DFT results

- KTlCdSe2 [C2/m]: r2SCAN+rVV10 convex hull distance ΔE_hull 25 meV/atom, E_coh per atom 2.85 eV per atom, mass density 5.47 g/cm3, formation energy per atom including spin-orbit coupling -0.825 eV per atom
- Tl3LaAc2Te6 [C2/m]: r2SCAN+rVV10 convex hull distance ΔE_hull 19 meV/atom, E_coh per atom 4.16 eV per atom, mass density 7.01 g/cm3, formation energy per atom including spin-orbit coupling -1.285 eV per atom
- K4CrCl6 [P4/mnc]: r2SCAN+U+rVV10 convex hull distance ΔE_hull 18 meV/atom, mass density 2.40 g/cm3
- Sr3In2As4 [C2/m]: r2SCAN+rVV10 convex hull distance ΔE_hull 60 meV/atom, E_coh per atom 3.60 eV per atom, mass density 4.92 g/cm3
- RbNaCeCl6 [P-31c]: r2SCAN+rVV10 convex hull distance ΔE_hull 25 meV/atom, E_coh per atom 3.85 eV per atom, mass density 2.61 g/cm3
- Sr2Mg [I4/mmm]: r2SCAN convex hull distance ΔE_hull 29 meV/atom, E_coh per atom 1.79 eV per atom, mass density 2.54 g/cm3
- scandium oxide fluoride (ScOF) [Pnma]: r2SCAN convex hull distance ΔE_hull 38 meV/atom, E_coh per atom 6.62 eV per atom, mass density 3.98 g/cm3
- molybdenum sulfoselenide (MoSeS) [P-6m2]: r2SCAN+rVV10 convex hull distance ΔE_hull 13 meV/atom, E_coh per atom 4.79 eV per atom, mass density 5.94 g/cm3
- BaYF5 [P21/m]: r2SCAN convex hull distance ΔE_hull 62 meV/atom, E_coh per atom 5.84 eV per atom, mass density 4.68 g/cm3
- Ag3AsSe4 [Pmn21]: r2SCAN+rVV10 convex hull distance ΔE_hull 39 meV/atom, E_coh per atom 3.01 eV per atom, mass density 6.03 g/cm3
- MnGa2Se4 [I-42m]: r2SCAN convex hull distance ΔE_hull 12 meV/atom, E_coh per atom 3.49 eV per atom, mass density 4.85 g/cm3
- RbUWO6 [Imma]: r2SCAN+U convex hull distance ΔE_hull 28 meV/atom, mass density 6.42 g/cm3
- LiYOSe [P4/nmm]: r2SCAN convex hull distance ΔE_hull 23 meV/atom, E_coh per atom 5.42 eV per atom, mass density 4.68 g/cm3
- Sr5SnS6 [C2/m]: r2SCAN+rVV10 convex hull distance ΔE_hull 31 meV/atom, E_coh per atom 4.77 eV per atom, mass density 3.86 g/cm3, formation energy per atom including spin-orbit coupling -2.131 eV per atom
- RbNdSe2 [R-3m]: r2SCAN+rVV10 (remark: 4f levels left out) convex hull distance ΔE_hull 0.0 meV/atom, mass density 5.00 g/cm3
- Re2O3Cl7 [P21/c]: r2SCAN+rVV10 convex hull distance ΔE_hull 0.0 meV/atom, E_coh per atom 3.94 eV per atom, mass density 4.19 g/cm3, formation energy per atom including spin-orbit coupling -1.116 eV per atom